PtSi$_{4}$P$_{2}$ in Cm, No. 8 by HSE → net moment 0.00 μB/formula unit